Simulation summary

- Gd2Hf3O9 (P1): DFT (PBE) unit-cell volume 179.1 Å³, number of atoms in the cell 14
- AlRhO3 (R3c): DFT (r2SCAN) unit-cell volume (hexagonal axes) 286.8 Å³, number of atoms in the cell 30, volume per atom 9.560 Å³
- Ti (Fm-3m): DFT (PBEsol) unit-cell volume (4 atoms) 66.47 Å³, volume per atom 16.62 Å³
- SnWS4 (R3m): DFT (LDA) unit-cell volume (hexagonal axes, 18 atoms) 341.9 Å³
- Ba2TiSnO6 (P4/mmm): SevenNet-l3i5+D3(BJ) (machine-learned potential) unit-cell volume (10 atoms) 136.4 Å³
- SrRu2SiBi2 (P-1): DFT (r2SCAN) unit-cell volume (48 atoms) 1207 Å³, volume per atom 25.15 Å³
- α-TiAu: vdW-DF-cx unit-cell volume 66.00 Å³, number of formula units Z 2, volume per atom 16.50 Å³
- Ni3Cu3InSn (Pmm2): DFT (PBEsol) unit-cell volume 116.1 Å³, number of atoms in the cell 8
- AlInO3 (P63/mmc): hybrid DFT (HSE06) unit-cell volume 117.8 Å³, number of formula units Z 2, volume per atom 11.78 Å³
- InB3N4 (C2/m): r2SCAN+D3(BJ) unit-cell volume (32 atoms) 333.1 Å³, volume per atom 10.41 Å³
- ZrMoN2 (P-3m1): DFT (PBE) unit-cell volume 44.60 Å³, number of formula units Z 1, volume per atom 11.15 Å³
- IrPdZnSn (I-4m2): DFT (r2SCAN) unit-cell volume 124.4 Å³, number of formula units Z 2
- Sn2Si3Ge5 (R3m): GFN1-xTB (tight binding) unit-cell volume (hexagonal axes, 30 atoms) 750.5 Å³
- SrHg4Ge3 (P4/mmm): optB88-vdW unit-cell volume (Z = 1) 199.3 Å³
- NiB (Cmcm): optB86b-vdW unit-cell volume (Z = 4) 64.16 Å³
- InHgF3 (Pm-3m): DFT (PBEsol) unit-cell volume 92.09 Å³, number of atoms in the cell 5, volume per atom 18.42 Å³